Formula & Symmetry & Case & Method & Remark & Result \\
\hline
NbVB8 & C2/m & at 12 GPa & PBEsol+DMFT & - & electronic heat capacity coefficient γ 8.04 mJ/(mol K²) \\
(HfO$_{2}$)$_{0.51}$(ZrO$_{2}$)$_{0.4}$(SrO)$_{0.09}$ glass & - & - & r²SCAN+rVV10 & a learned potential made the glass & vibrational entropy at 300 K 2.44 k_B per atom; zero-point energy 66.3 meV/atom \\